DFT results

formula, symmetry, system, functional, result, experiment
hexagonal Ga4Cu6Y, "P-6m2, #187", -, DFT-r2SCAN, reflectance (450 nm) 53 %; reflectance (550 nm) 62 %; reflectance (633 nm) 65 %; reflectance (650 nm) 65 %, -
rhombohedral PbGe51, "R3, #146", -, r2SCANh, volume 22.9 Å³ per atom, -
tetragonal YbCs2Cl4, "I4/mmm, #139", -, PET-OMat-S (machine-learned potential), lowest optical phonon at the zone centre (negative if imaginary) 30.59 cm⁻¹, -
rhombohedral Fe3Te4, "R-3, #148", -, DFT-r2SCAN, "electrons per atom (filled shells, Fe 3d) 6.7; band centre from the Fermi level (filled shells, Fe 3d) -2.75 eV; electrons per atom (filled shells, Te 5s) 1.9; band centre from the Fermi level (filled shells, Te 5s) -11.54 eV; electrons per atom (filled shells, Te 5p) 4.3; band centre from the Fermi level (filled shells, Te 5p) -3.19 eV", -
monoclinic Sn3In2Ba2, "C2/m, #12", Mössbauer signal from 119Sn nuclei, DFT-r2SCAN, mean isomer shift against CaSnO3 or SnO2 2.33 mm/s, -
AgTeSe4, P2/c, -, r2SCAN+rVV10, volume 27.0 Å³ per atom, -
orthorhombic diholmium triselenide (Ho2Se3), "Fddd, #70", at 600 K, r2SCAN+rVV10, lattice thermal conductivity (a) 1.5 W/(m K); lattice thermal conductivity (b) 1.4 W/(m K); lattice thermal conductivity (c) 1.4 W/(m K), -
hexagonal Cu3Mn2Sb4, "P63/mmc, #194", -, DFT-r2SCAN, "electrons per atom (filled shells, Mn 3d) 5.8; band centre from the Fermi level (filled shells, Mn 3d) -2.76 eV; electrons per atom (filled shells, Cu 3d) 9.8; band centre from the Fermi level (filled shells, Cu 3d) -3.20 eV; electrons per atom (filled shells, Sb 5s) 1.7; band centre from the Fermi level (filled shells, Sb 5s) -9.79 eV", -
LiLa(CN2)2, P21/m, -, DFT-r2SCAN, rms displacement along one axis at 298 K (Li) 0.120 Å; rms displacement along one axis at 298 K (La) 0.082 Å; rms displacement along one axis at 298 K (C) 0.092 Å; rms displacement along one axis at 298 K (N) 0.105 Å, -
orthorhombic ZnHo2BaO5, "Pnma, #62", -, RPBE, static dielectric constant 25.9, "static permittivity = 17.2 (ceramic, at 9.8 GHz)"
monoclinic V3LaO9, "P21/m, #11", at 600 K, DFT-r2SCAN, lattice thermal conductivity (a) 1.1 W/(m K); lattice thermal conductivity (b) 1.9 W/(m K); lattice thermal conductivity (c) 1.3 W/(m K), -
hexagonal ordered GaTe0.5Se0.5, "P-6m2, #187", +1.2% uniaxial strain along [11-20], HSE06+D3, volume 28.0 Å³ per atom, -